Sc12Ni6Al (Im-3)
functional: r²SCAN
net moment m per formula unit: 2.21 Bohr magnetons

AcAlF6 (P4/nmm)
functional: r2SCAN+rVV10
net moment m per formula unit: 0.00 Bohr magnetons

FeNi5Pt (Imm2)
functional: GGA-PBEsol
remark: another spin order may be lower
net moment m per formula unit: 6.12 Bohr magnetons

SrPdFeGe2 (F222)
functional: vdW-DF2
remark: another spin order may be lower
net moment m per formula unit: 1.98 Bohr magnetons